Calculated properties

Within r2SCAN+rVV10, RbPrSe₂(0001) on a bismuth oxyselenide (101) substrate is found to have a work of separation of 0.25 J/m² and a shortest distance across of 2.82 Å.